Calculated properties

Q: What does DFT (r2SCAN) give for La4RhIr2 (C2/m)?
A: The bulk modulus is 60 GPa.

Q: What does DFT (PBEsol) give for Ta2Al3In (Fmmm)?
A: The bulk modulus is 98 GPa.